Simulation summary

* Ba2AgSb (space group Fm-3m), N on Sb's site, in the growth that favours it most: r2SCAN+rVV10 with HSE06 band edges defect formation energy at the valence band maximum (q = 0) 2.18 eV
* InF3 (space group R-3c), interstitial Cu, in the growth that favours it most: r2SCAN with HSE06 band edges (remark: further charges may be stable) defect formation energy at the valence band maximum (q = +3) -8.03 eV, defect formation energy at the valence band maximum (q = +2) -7.27 eV, defect formation energy at the valence band maximum (q = +1) -3.58 eV
* monoclinic Ca3HfZr2N6 (space group C2/m, monoclinic), Al replacing Zr, Δμ at the growth limit of lowest defect ΔH_f: r2SCAN with HSE06 band edges defect formation energy at the valence band maximum (q = +3) 2.11 eV, defect formation energy at the valence band maximum (q = +2) 2.52 eV, defect formation energy at the valence band maximum (q = +1) 3.41 eV, defect formation energy at the valence band maximum (q = -1) 3.02 eV
* trigonal BaMg2P2 (space group P-3m1, trigonal), P vacancy defect, Δμ at the growth limit of lowest defect ΔH_f: r2SCAN+rVV10 with HSE06 band edges (remark: further charges may be stable) defect formation energy at the valence band maximum (q = +3) -0.96 eV, defect formation energy at the valence band maximum (q = +2) -0.94 eV, defect formation energy at the valence band maximum (q = +1) -0.32 eV, defect formation energy at the valence band maximum (q = 0) 1.44 eV
* La2ZnPtO6 (space group P21/c), Al on Zn's site, in the growth that favours it most: r2SCAN with HSE06 band edges defect formation energy at the valence band maximum (q = 0) 1.68 eV, defect formation energy at the valence band maximum (q = -1) 4.44 eV
* hexagonal SiC (space group P63mc, hexagonal), C vacancy defect, 2a site (0, 0, 0.17), most favorable growth conditions for the defect: r2SCAN with HSE06 band edges (remark: further charges may be stable) defect formation energy at the valence band maximum (q = +2) 0.77 eV, defect formation energy at the valence band maximum (q = +1) 2.31 eV, defect formation energy at the valence band maximum (q = 0) 4.11 eV, defect formation energy at the valence band maximum (q = -1) 6.93 eV
* monoclinic Sb2Te3 (space group C2/m, monoclinic), I replacing Te, 4i, frac. coords. 0.43 0 0.14, growth conditions minimizing the defect's E_form: r2SCAN+rVV10 with HSE06 band edges defect formation energy at the valence band maximum (q = +1) 0.61 eV, defect formation energy at the valence band maximum (q = 0) 1.13 eV, defect formation energy at the valence band maximum (q = -1) 1.74 eV
* monoclinic InAl2Sb3 (space group Cc, monoclinic), Mg replacing Al, 4a site (0.0, 0.25, 0.5), most favorable growth conditions for the defect: r2SCAN+rVV10 with HSE06 band edges defect formation energy at the valence band maximum (q = 0) 0.89 eV, defect formation energy at the valence band maximum (q = -1) 0.92 eV
* defect chalcopyrite ZnGa2S4 (space group I-4), S on Zn's site, in the growth that favours it most: r2SCAN with HSE06 band edges (remark: further charges may be stable) defect formation energy at the valence band maximum (q = -2) 6.25 eV
* tetragonal Ba2InO3F (space group P4/nmm, tetragonal), H at an interstitial site, Δμ at the growth limit of lowest defect ΔH_f: r2SCAN with HSE06 band edges (remark: further charges may be stable) defect formation energy at the valence band maximum (q = +1) -0.76 eV, defect formation energy at the valence band maximum (q = -1) 3.91 eV
* Ruddlesden-Popper Sr2SnO4 (space group I4/mmm, tetragonal), Sb replacing Sn, Δμ at the growth limit of lowest defect ΔH_f: r2SCAN with HSE06 band edges defect formation energy at the valence band maximum (q = +1) -2.99 eV, defect formation energy at the valence band maximum (q = -1) 5.26 eV
* monoclinic Sr4Bi2O9 (space group P21/c, monoclinic), Pm replacing Sr, 4e site (0.16, 0.0, 0.67), in equilibrium with the decomposition products of the host: r2SCAN with HSE06 band edges (remark: further charges may be stable) defect formation energy at the valence band maximum (q = +1) -2.04 eV
* Mg5Se4S (space group Immm), F on S's site, in the growth that favours it most: r2SCAN with HSE06 band edges (remark: further charges may be stable) defect formation energy at the valence band maximum (q = +1) -1.08 eV, defect formation energy at the valence band maximum (q = -1) 4.80 eV
* hexagonal AgCuGa2O4 (space group P-6m2, hexagonal), Mg replacing Cu, Δμ at the growth limit of lowest defect ΔH_f: r2SCAN with HSE06 band edges defect formation energy at the valence band maximum (q = +1) 1.52 eV, defect formation energy at the valence band maximum (q = 0) 3.10 eV
* orthorhombic HgBeSe2 (space group Pna21, orthorhombic), Li replacing Hg, Δμ at the growth limit of lowest defect ΔH_f: r2SCAN with HSE06 band edges (remark: further charges may be stable) defect formation energy at the valence band maximum (q = -1) 0.85 eV
* thortveitite-type Y2Si2O7, O vacancy defect, growth environment most conducive to this defect, lattice site 2c (0, 0, 0.5): r2SCAN with HSE06 band edges (remark: further charges may be stable) defect formation energy at the valence band maximum (q = +2) -6.82 eV, defect formation energy at the valence band maximum (q = 0) 1.40 eV
* monoclinic Sm2CoScO6 (space group P21/c, monoclinic), Sc-on-Sm antisite defect, Δμ at the growth limit of lowest defect ΔH_f: r2SCAN with HSE06 band edges defect formation energy at the valence band maximum (q = 0) 0.96 eV
* orthorhombic SrCu2GeSe4 (space group Ama2, orthorhombic), Se vacancy defect, Wyckoff site 4b, x = 0.25, y = 0.39, z = 0.26, growth conditions minimizing the defect formation energy: r2SCAN with HSE06 band edges (remark: further charges may be stable) defect formation energy at the valence band maximum (q = 0) 1.24 eV
* monoclinic Ag2Ga2SeS3 (space group C2, monoclinic), Ga vacancy defect, Δμ at the growth limit of lowest defect ΔH_f: r2SCAN with HSE06 band edges defect formation energy at the valence band maximum (q = +2) 1.96 eV, defect formation energy at the valence band maximum (q = +1) 1.89 eV
* hexagonal La3CuSiS7 (space group P63, hexagonal), La-on-Cu antisite defect, Δμ at the growth limit of lowest defect ΔH_f: r2SCAN with HSE06 band edges (remark: further charges may be stable) defect formation energy at the valence band maximum (q = +2) -0.67 eV
* pyrochlore Y2Ge2O7 (space group Fd-3m), Ge vacancy, in the growth that favours it most: r2SCAN with HSE06 band edges defect formation energy at the valence band maximum (q = +3) 3.45 eV, defect formation energy at the valence band maximum (q = 0) 7.19 eV, defect formation energy at the valence band maximum (q = -3) 14.23 eV, defect formation energy at the valence band maximum (q = -4) 16.90 eV
* tetragonal ordered Ge0.5Si0.5S2 (space group I-4, tetragonal), S-on-Ge antisite defect, Δμ at the growth limit of lowest defect ΔH_f: r2SCAN with HSE06 band edges defect formation energy at the valence band maximum (q = +2) 0.72 eV, defect formation energy at the valence band maximum (q = +1) 1.25 eV, defect formation energy at the valence band maximum (q = 0) 2.46 eV, defect formation energy at the valence band maximum (q = -1) 4.68 eV, defect formation energy at the valence band maximum (q = -2) 7.37 eV
* monoclinic Sb2S3 (space group C2/m, monoclinic), Cl replacing S, 4i, frac. coords. 0.43 0 0.15, growth conditions minimizing the defect's E_form: r2SCAN+rVV10 with HSE06 band edges defect formation energy at the valence band maximum (q = +1) -0.56 eV, defect formation energy at the valence band maximum (q = 0) 1.01 eV, defect formation energy at the valence band maximum (q = -1) 2.29 eV
* wurtzite GaN (space group P63mc), O on N's site, in the growth that favours it most: r2SCAN with HSE06 band edges (remark: further charges may be stable) defect formation energy at the valence band maximum (q = +1) -1.85 eV, defect formation energy at the valence band maximum (q = 0) 1.32 eV
* triclinic ScPSe3S (space group P-1, triclinic), N replacing Se, 2i, frac. coords. 0.12 0.54 0.79, growth conditions minimizing the defect's E_form: r2SCAN+rVV10 with HSE06 band edges defect formation energy at the valence band maximum (q = +1) 1.51 eV, defect formation energy at the valence band maximum (q = 0) 1.94 eV, defect formation energy at the valence band maximum (q = -1) 2.58 eV
* monoclinic ZrF4 (space group P21/c, monoclinic), Li at an interstitial site, Δμ at the growth limit of lowest defect ΔH_f: r2SCAN with HSE06 band edges (remark: further charges may be stable) defect formation energy at the valence band maximum (q = +1) -6.59 eV, defect formation energy at the valence band maximum (q = 0) -0.07 eV
* monoclinic CaO2 (space group C2/c, monoclinic), S replacing O, chemical potential limit: equilibrium with host decomposition phases: r2SCAN with HSE06 band edges defect formation energy at the valence band maximum (q = +1) 6.96 eV, defect formation energy at the valence band maximum (q = 0) 8.72 eV
* gurimite (Ba3V2O8), W replacing vanadium, Δμ at the growth limit of lowest defect ΔH_f: r2SCAN with HSE06 band edges (remark: further charges may be stable) defect formation energy at the valence band maximum (q = +1) -3.47 eV, defect formation energy at the valence band maximum (q = -1) 6.17 eV
* orthorhombic MgAl2O4 (space group Cmcm, orthorhombic), Si replacing Al, Δμ at the growth limit of lowest defect ΔH_f: r2SCAN with HSE06 band edges defect formation energy at the valence band maximum (q = +1) -2.54 eV, defect formation energy at the valence band maximum (q = -1) 9.73 eV
* BaAl2Sb2O7 (space group R32), interstitial H, in the growth that favours it most: r2SCAN with HSE06 band edges (remark: further charges may be stable) defect formation energy at the valence band maximum (q = +1) -1.39 eV, defect formation energy at the valence band maximum (q = 0) 1.82 eV, defect formation energy at the valence band maximum (q = -1) 4.88 eV
* orthorhombic CuHg2InS4 (space group Pmn21, orthorhombic), In-on-Hg antisite defect, Δμ at the growth limit of lowest defect ΔH_f: r2SCAN with HSE06 band edges defect formation energy at the valence band maximum (q = +1) -0.60 eV, defect formation energy at the valence band maximum (q = 0) 0.12 eV
* HfV2O7 (space group Pa-3), Cl on O's site, site 24d at 0.06 0.7 0.41, in the growth that favours it most: r2SCAN with HSE06 band edges (remark: further charges may be stable) defect formation energy at the valence band maximum (q = +1) -1.86 eV, defect formation energy at the valence band maximum (q = 0) 1.33 eV, defect formation energy at the valence band maximum (q = -1) 6.41 eV